First-principles data

Q: What does r2SCAN give for triclinic TlIn6O9F3 (P1)?
A: The conventional cell volume (19 atoms) is 244.9 Å³.

Q: What does optB86b-vdW give for hexagonal MoW3N8 (P-6m2)?
A: The unit cell volume is 114.7 Å³ and the number of atoms in the cell is 12.

Q: What does HSE06 give for In3GaAs2Sb2 (Cm)?
A: The cell volume V (16 atoms) is 481.0 Å³.

Task: estimate the r2SCAN+U result for Co2Pd2O7 (Fd-3m).
Answer: conventional cell volume 891.4 Å³ and number of formula units Z 8

Task: estimate the r2SCAN result for orthorhombic Mg5Ag3 (Cmmm).
Answer: unit cell volume 299.9 Å³, number of atoms in the cell 16 and volume per atom 18.74 Å³

Task: estimate the r2SCAN+SOC result for monoclinic ScW5 (P2/m).
Answer: conventional cell volume 98.49 Å³ and number of atoms in the cell 6

Q: What does r2SCAN give for tetragonal Pb4SnS3Te2 (I4mm)?
A: The volume of the unit cell (Z = 2) is 593.8 Å³.

Task: estimate the HSE06 result for monoclinic Ag3Pd5Ni2 (Pm) (remark: doubtful).
Answer: unit cell volume (10 atoms) 152.3 Å³

Task: estimate the MS2 result for hexagonal MgMoN2 (P63/mmc).
Answer: volume of the conventional unit cell (Z = 2) 76.86 Å³

Q: What does HSE06 give for orthorhombic CsNb3O8 (Pnma)?
A: The unit cell volume is 813.6 Å³ and the number of atoms in the cell is 48.

Q: What does PBEsol give for tetragonal Pb2TiTaO6 (P4/mmm)?
A: The cell volume V is 127.0 Å³ and the number of atoms in the cell is 10.

Q: What does PET-OMat-S (machine-learned potential) give for monoclinic MnRuIr4 (P2/m)?
A: The unit cell volume (Z = 1) is 84.32 Å³.